DFT results

We ran r²SCAN+U on NaLiMn(CO3)(PO4) in P21, No. 4 and found that its average QTAIM atomic volume of Na is 8.6 Å^3, its average QTAIM atomic volume of Li is 3.4 Å^3, its average QTAIM atomic volume of Mn is 8.3 Å^3, its average QTAIM atomic volume of C is 3.4 Å^3, its average QTAIM atomic volume of P is 2.8 Å^3 and its average QTAIM atomic volume of O is 16.2 Å^3.
We ran r2SCAN on La2Rh5B4 in Fmmm, No. 69 and found that its average QTAIM atomic volume of La is 19.7 Å^3, its average QTAIM atomic volume of Rh is 16.4 Å^3 and its average QTAIM atomic volume of B is 8.9 Å^3.
We ran r2SCAN on HfRhAl in Pnma, No. 62 and found that its average QTAIM atomic volume of Hf is 14.8 Å^3, its average QTAIM atomic volume of Rh is 27.2 Å^3 and its average QTAIM atomic volume of Al is 8.4 Å^3.
We ran r2SCAN on Mg5Pd2Zn in Pbam, No. 55 and found that its average QTAIM atomic volume of Mg is 6.6 Å^3, its average QTAIM atomic volume of Pd is 37.3 Å^3 and its average QTAIM atomic volume of Zn is 31.1 Å^3.